| Compound | Space group | Functional | Result |
|---|---|---|---|
| Cd3 Ce1 | Fm-3m | r2SCAN | energy above the convex hull 0.0 meV/atom; cohesive energy per atom 2.12 eV/atom; DOS at the Fermi level 0.47 per eV per atom; γ_band 4.40 mJ/(mol K²); ρ 8.15 g/cm^3 |
| Sc3TiN4 | Cmmm | PBEsol+DMFT | Sommerfeld coefficient γ 3.400 mJ/(mol K²) |